First-principles data

According to HSE06+D3, monoclinic antimony sulfobromide (space group C2/m, #12) (P = 4 GPa) has a minimum optical phonon frequency ω_min at the Γ point (imaginary modes negative) of 56.81 cm^-1. According to r²SCAN, orthorhombic AlScSe3SrTe (space group Aem2, #39) has a minimum optical phonon frequency ω_min at the Γ point (imaginary modes negative) of 50.37 cm^-1, an average high-frequency dielectric constant of 5.748 and a zero-frequency electronic refractive index (directional average) of 2.397. According to PET-OMAD-S (machine-learned potential), rhombohedral CdS2SeZn2 (space group R3m, #160) has a minimum optical phonon frequency ω_min at the Γ point (imaginary modes negative) of 40.33 cm^-1. At the rVV10 level, trigonal HfPt2S3Se3 (space group P3m1, #156) shows a minimum optical phonon frequency ω_min at the Γ point (imaginary modes negative) of 23.71 cm^-1. According to HSE12s, anti-CdCl2-type diyttrium carbide has a minimum optical phonon frequency ω_min at the Γ point (imaginary modes negative) of 130.8 cm^-1. According to PBEsol, elpasolite AlH6K2Li has a minimum optical phonon frequency ω_min at the Γ point (imaginary modes negative) of 152.8 cm^-1, an average high-frequency dielectric constant of 3.673, a zero-frequency electronic refractive index (directional average) of 1.917 and a birefringence (n_e − n_o) of 0.000. At the r²SCAN level, tetragonal ordered Ba0.8Sr0.2O (space group I4/m, #87) shows a minimum optical phonon frequency ω_min at the Γ point (imaginary modes negative) of 71.32 cm^-1, an average high-frequency dielectric constant of 3.831, a zero-frequency electronic refractive index (directional average) of 1.957 and a birefringence (n_e − n_o) of 0.004. According to optB88-vdW, CdI2-type silicon disulfide has a minimum optical phonon frequency ω_min at the Γ point (imaginary modes negative) of 230.0 cm^-1. At the HSE06 level, rhombohedral vanadium aluminum carbide (space group R-3m, #166) shows a minimum optical phonon frequency ω_min at the Γ point (imaginary modes negative) of 179.7 cm^-1. At the PET-MAD-S 1.6 (machine-learned potential) level, rhombohedral AuSr (space group R-3m, #166) shows a minimum optical phonon frequency ω_min at the Γ point (imaginary modes negative) of 43.66 cm^-1. At the PET-OMAD-S (machine-learned potential) level, Cs2Al2Sb2S (space group C2/m) shows a minimum optical phonon frequency ω_min at the Γ point (imaginary modes negative) of 38.36 cm^-1. According to rVV10, carbon dioxide phase III (biaxially strained by +2.25% in the (010) plane) has a minimum optical phonon frequency ω_min at the Γ point (imaginary modes negative) of 46.59 cm^-1. At the r²SCAN level, orthorhombic ClCs2I3Mg (space group Immm, #71) shows a minimum optical phonon frequency ω_min at the Γ point (imaginary modes negative) of 27.05 cm^-1, an average high-frequency dielectric constant of 3.081 and a zero-frequency electronic refractive index (directional average) of 1.755. According to r²SCAN, rhombohedral F6FeV (space group R-3, #148) (biaxially strained by +1% in the (0001) plane) has a minimum optical phonon frequency ω_min at the Γ point (imaginary modes negative) of 110.8 cm^-1. According to PBEsol, hexagonal PoZr (space group P63/mmc, #194) (+1.5% axial strain along [1-100] at fixed cross-section) has a minimum optical phonon frequency ω_min at the Γ point (imaginary modes negative) of 91.37 cm^-1. According to HSE06, orthorhombic ordered Mg0.5Zn0.5S0.75Te0.25 (space group Amm2, #38) (P = 1 GPa) has a minimum optical phonon frequency ω_min at the Γ point (imaginary modes negative) of 52.22 cm^-1. At the r²SCAN level, tetragonal AgHg2InSe4 (space group I-42m, #121) (biaxially strained by -3% in the (001) plane) shows a minimum optical phonon frequency ω_min at the Γ point (imaginary modes negative) of 16.57 cm^-1. At the PBEsol level, famatinite In0.25Ga0.75As (P = 6 GPa) shows a minimum optical phonon frequency ω_min at the Γ point (imaginary modes negative) of 52.14 cm^-1. At the HSE06+D3(BJ) level, rhombohedral nickel(II) telluride (space group R-3m, #166) (+2% axial strain along [1-100] at fixed cross-section) shows a minimum optical phonon frequency ω_min at the Γ point (imaginary modes negative) of 88.25 cm^-1. At the HSE06 level, hexagonal barium disilicide (space group P6/mmm, #191) (uniaxial strain ε = -0.5% along [11-20]) shows a minimum optical phonon frequency ω_min at the Γ point (imaginary modes negative) of -117.5 cm^-1. At the r²SCAN level, rhombohedral zinc sulfide (space group R3m, #160) (biaxially strained by +3% in the (0001) plane) shows a minimum optical phonon frequency ω_min at the Γ point (imaginary modes negative) of 58.52 cm^-1. According to PET-OMat-S (machine-learned potential), trigonal AgCs3MoO8W (space group P3m1, #156) has a minimum optical phonon frequency ω_min at the Γ point (imaginary modes negative) of 26.80 cm^-1. At the HSE06 level, tetragonal AuBaIn3 (space group I4mm, #107) (biaxially strained by +2% in the (110) plane) shows a minimum optical phonon frequency ω_min at the Γ point (imaginary modes negative) of 47.34 cm^-1. According to r²SCAN+rVV10, trigonal PtSSe5Sn2 (space group P3m1, #156) (P = 4 GPa) has a minimum optical phonon frequency ω_min at the Γ point (imaginary modes negative) of 32.52 cm^-1.